Calculated properties

monoclinic PaSiO4F (C2/m) by r2SCAN -> unit-cell volume (28 atoms) 395.6 Å³
orthorhombic Ca2InGe (Fmmm) by PBE -> cell volume (32 atoms) 833.2 Å³, volume per atom 26.04 Å³
rhombohedral Mg2Ta7V2Be32C26 (R3m) by r2SCAN -> unit cell volume (hexagonal axes) 1689 Å³, number of formula units Z 3
Cu3Ag2 (I4/mmm) by r2SCAN -> volume of the conventional unit cell 138.0 Å³, number of formula units Z 2, volume per atom 13.80 Å³
orthorhombic CdZn4SSe4 (Imm2) by PBEsol -> cell volume V 456.2 Å³, number of atoms in the cell 20
orthorhombic W2MoSi6 (Fmmm) by MACE-MPA-0 (machine-learned potential) -> volume of the unit cell (Z = 4) 486.9 Å³
orthorhombic Bi2MoTe2 (Pmm2) by r2SCAN+rVV10 -> conventional cell volume 294.0 Å³, number of atoms in the cell 10
hcp cadmium by PET-MAD-S 1.6 (machine-learned potential) (remark: doubtful: it relaxed to a cell whose proportions differ from the given one's by over 8%) -> volume of the unit cell 44.55 Å³, number of atoms in the cell 2
LiCa3Ag2As3 (Amm2) by PBE -> unit cell volume 385.7 Å³, number of atoms in the cell 18, volume per atom 21.43 Å³
cubic NaCaNiH6 (F-43m) by r2SCAN -> conventional cell volume 334.1 Å³, number of formula units Z 4
rhombohedral KSc12S16 (R-3m) by r2SCAN+rVV10 -> conventional cell volume (hexagonal axes) 1925 Å³, number of atoms in the cell 87
monoclinic Gd3RbTl2S6 (C2/m) by HSE06 -> volume of the conventional unit cell (Z = 2) 656.2 Å³
ZrW3Si8 (Amm2) by r2SCAN -> unit cell volume 352.1 Å³, number of formula units Z 2
orthorhombic Al4ZrTiO10 (Amm2) by LDA -> volume of the unit cell 331.1 Å³, number of atoms in the cell 32, volume per atom 10.35 Å³
monoclinic Na2LiLuI6 (C2) by r2SCAN -> unit-cell volume 769.2 Å³, number of atoms in the cell 20
monoclinic PO2 (Cm) by r2SCAN+rVV10 -> unit cell volume 148.7 Å³, number of formula units Z 4
tetragonal Fe6PtPd5 (P4/mmm) by MACE-MPA-0 (machine-learned potential) -> unit cell volume 168.5 Å³, number of atoms in the cell 12, volume per atom 14.04 Å³
Li2CaSiSe4 (I-42m) by r2SCAN -> unit cell volume (Z = 2) 360.8 Å³, volume per atom 22.55 Å³
2-manganese tetraphosphide (P-1) by vdW-DF-cx -> unit cell volume (Z = 2) 143.5 Å³
Pb5C4Ge (I-4) by r2SCAN+rVV10 -> volume of the unit cell 411.8 Å³, number of formula units Z 2
Cs4CuBr3 (Cmmm) by vdW-DF2 -> cell volume V 820.4 Å³, number of atoms in the cell 16
monoclinic Ga3SbBr6 (P2_1) by r2SCAN+rVV10 -> volume of the unit cell 651.2 Å³, number of formula units Z 2, volume per atom 32.56 Å³
rhombohedral La3BiO6 (R-3) by r2SCAN -> cell volume (hexagonal axes) 1088 Å³, number of atoms in the cell 60
Cu2HgSiTe4 (I-4) by r2SCAN -> volume of the conventional unit cell 449.0 Å³, number of atoms in the cell 16
monoclinic In4AlGaF12 (C2/m) by PBEsol -> unit cell volume 512.8 Å³, number of atoms in the cell 36
tetragonal Y3Hg2Ga (P4/mmm) by rev-vdW-DF2 -> volume of the unit cell (6 atoms) 147.1 Å³
triclinic Sc3MoN4 (P-1) by HSE06 -> volume of the unit cell 345.0 Å³, number of formula units Z 4, volume per atom 10.78 Å³
tetragonal Mg2CuScS4 (I-42m) by optB88-vdW -> unit-cell volume (16 atoms) 357.3 Å³
monoclinic Mg4VO5 (C2/m) by r2SCAN+U -> unit cell volume 189.2 Å³, number of atoms in the cell 20
monoclinic Zr5Al3C2 (P2_1/m) by r2SCAN -> unit cell volume 1031 Å³, number of atoms in the cell 60
tetragonal Mg2Sr (I4_1/amd) by MS-PBEl -> cell volume 388.8 Å³, number of atoms in the cell 12
TiSn (P6/mmm) by TPSS (remark: doubtful) -> conventional cell volume 133.8 Å³, number of formula units Z 3, volume per atom 22.30 Å³